Simulation summary

ordered Sn<sub>0.375</sub>Si<sub>0.125</sub>Ge<sub>0.5</sub> in No. 8 by GFN1-xTB (tight binding) => unit cell volume 429.8 Å³, number of atoms in the cell 16, volume per atom 26.86 Å³
Ta8Cr in I4/mmm by GGA-PBEsol => unit cell volume 305.7 Å³, number of atoms in the cell 18
Cs<sub>2</sub>Mg<sub>2</sub>SnTe<sub>4</sub> in No. 12 by GGA-PBEsol => unit cell volume 662.5 Å³, number of formula units Z 2
Ni<sub>4</sub>Al<sub>3</sub>Ge in No. 229 by r²SCAN => unit cell volume 188.8 Å³, number of formula units Z 2, volume per atom 11.80 Å³
cation-ordered orthorhombic zinc titanium nitride by r²SCAN => unit cell volume (16 atoms) 191.4 Å³
ZnInAlS4 in I-4 by MS1 => unit cell volume (14 atoms) 325.1 Å³
CaLu<sub>2</sub>HfO<sub>6</sub> in No. 146 by r²SCAN => unit cell volume (hexagonal axes) 401.4 Å³, number of atoms in the cell 30, volume per atom 13.38 Å³
Be<sub>3</sub>SiO<sub>5</sub> in No. 4 by r²SCAN => unit cell volume (Z = 4) 295.9 Å³
SrMg in No. 221 by PBE+D3(BJ) => unit cell volume (Z = 1) 69.78 Å³, volume per atom 34.89 Å³
sodium bifluoride in No. 166 by r²SCAN => unit cell volume (hexagonal axes, Z = 3) 137.4 Å³
LiMnP in No. 129 by r²SCAN => unit cell volume (Z = 2) 94.74 Å³, volume per atom 15.79 Å³
TaPt<sub>4</sub> in No. 87 by r²SCAN+SOC => unit cell volume 155.5 Å³, number of atoms in the cell 10, volume per atom 15.55 Å³